| Formula | Space group | System | Method | Remark | Result | expt. |
|---|---|---|---|---|---|---|
| TaIr3 (111)/Nb2O5 (100) junction | - | - | r2SCAN+rVV10 | - | shortest distance across 1.95 Å; interface dipole -0.238 eV | - |
| strontium hafnium sulfide | R-3 | - | r2SCAN+rVV10 | - | nearest neighbours (Hf–S) 2.52 Å; nearest neighbours (Sr–S) 2.91 Å | - |
| Cu2O14Sr9Zn4 | C2/m | Li_Sr, lattice site 4i, frac. coords [0.19, 0, 0.07] | r2SCAN with HSE06 band edges | further charges may be stable | zero phonon line (electron capture at charge 0) 2.49 eV; relaxation energy (electron capture at charge 0) 0.77 eV; mean phonon energy (electron capture at charge 0) 56 meV; lower bound on the Huang Rhys factor (electron capture at charge 0) 13.8; classical barrier to nonradiative capture (electron capture at charge 0) 0.96 eV; emission peak if radiative (electron capture at charge 0) 1.72 eV | - |
| Li2OsCl6 | R-3 | sheet, 2 layers | rVV10 | - | cleavage energy 0.3 J/m2 | - |
| Ca2Si3Zn | Fmmm | - | r2SCAN meta-GGA | - | net moment 0.0 μB/atom | - |
| Ge10Si5C | P1 | neutral Si vacancy (site 1 of 5), 32-atom cell | rev-vdW-DF2 | - | density of states within about 0.4 eV of the Fermi level 0.121 states/eV per atom | - |
| S6Sn2Zr | C2/m | - | optB86b-vdW | doubtful: it includes the strain energy of another functional's geometry | energy of formation -0.9 eV/atom | - |
| SrCuMnTe3 | P21/m | - | r2SCAN+rVV10 | - | volume 27 Å³/atom | - |
| HfS6Sn2 | R-3 | - | r2SCAN+D3(BJ) | without LO-TO splitting | top optical phonon 331 cm-1 | - |
| K2O8RbTbV2 | P-3m1 | - | r2SCAN meta-GGA | - | electronic permittivity 3.17; ionic permittivity 7.18; refractive index 1.78; birefringence 0.017; reflectance below the gap 0.079; electronic polarisability 23.5 Å³ per formula unit | - |
| BaHgIn3 | I-4m2 | - | MACE-MPA-0 (machine-learned potential) | - | lowest optical phonon at the zone centre (negative if imaginary) 17.48 cm⁻¹ | - |
| CsMgS3Y | Cmcm | - | r2SCAN+rVV10 | - | mean Bader basin volume (Cs) 37.8 Å³; mean Bader basin volume (Y) 14.5 Å³; mean Bader basin volume (Mg) 5.9 Å³; mean Bader basin volume (S) 36.4 Å³ | - |
| double hexagonal close-packed lanthanum(10-10) | - | La termination above 2 La | r2SCAN meta-GGA | - | work function 3.1 eV | La (P63/mmc): work function 3.3 eV (value at 0 K) |
| indium monoselenide(110) | P4_2/m | - | r2SCAN+rVV10 | - | surface energy 0.4 J/m2 | - |
| GaMg4Zn | R-3m | - | r2SCAN meta-GGA | - | mean Bader charge (Mg) 1.40 e; mean Bader charge (Zn) -2.69 e; mean Bader charge (Ga) -2.91 e | - |
| O6PaRbW | Imma | - | r2SCAN shifted to the HSE06 gap | - | onset of direct absorption at 1 per μm 3.98 eV; calculated onset above band gap 0.61 eV; onset of direct absorption at 10 per μm 4.31 eV; direct absorption at 589 nm 0.00 per μm; efficiency of an ideal solar cell 0.5 μm thick by direct absorption 0.4 % | - |
| PtSe2Te2Zr | P3m1 | +0.75% strain applied along the [11-20] axis | rVV10 | - | density of states within about 0.2 eV of the Fermi level 0.235 states/eV per atom; energy relative to the unstrained cell 0.377 meV/atom; uniaxial stress, positive in tension 0.627 GPa | - |
| MgPb2Se3 | P-3m1 | - | DFT (PBEsol) | - | volume 26 Å³/atom | - |
| Al4Ir4Sr3 | I-43m | - | r2SCAN meta-GGA | - | wavelength (dip in reflectance) 400 nm; reflectance (dip in reflectance) 21 % | - |
| Mg6O8Sn | Fm-3m | V_Mg^{×}, μ_Mg at the Mg-rich limit | r2SCAN meta-GGA | - | unrelaxed formation energy 10.46 eV | - |
| EuO7ScSi2 | C2 | - | r2SCAN meta-GGA | - | electron mass (at 26° from [101]) 7.9 m_e; electron mass (along b) 11 m_e | - |
| N2PtSr2 | I4/mmm | - | r2SCAN meta-GGA | - | mean spins with what they induce (Pt) 1.66 μB | - |
| orthorhombic dinickel silicide | - | - | r2SCAN meta-GGA | - | mean Bader charge (Ni) -0.27 e; mean Bader charge (Si) 0.55 e | - |
| C2/m NbSb2(001) on Pm-3m SrMg(111), fit 3 | - | - | r2SCAN+rVV10 | - | work of separation 2.48 J/m²; shortest distance across 2.86 Å; contact potential 2.26 eV | - |